1. Ca2Pd5Zn2Ga (space group P4/mbm): r²SCAN distance to the convex hull 59 meV atom⁻¹, atomisation energy per atom 3.71 eV/atom, density of states at the Fermi energy 0.30 per eV per atom, unrenormalised electronic heat capacity coefficient 7.2 mJ/(mol K²), ρ 7.90 g/cm³